{"formula": "gamma′-Ni3Al", "sg": "Pm-3m", "case": "+1.6% isotropic strain within the (001) plane", "xc": "r2SCAN", "remark": "without LO-TO splitting", "top zone-centre optical mode [cm-1]": 343}
{"formula": "Ba2PrSbO6", "sg": "Fm-3m", "xc": "r2SCAN", "remark": "has imaginary modes; without LO-TO splitting", "top zone-centre optical mode [cm-1]": 763}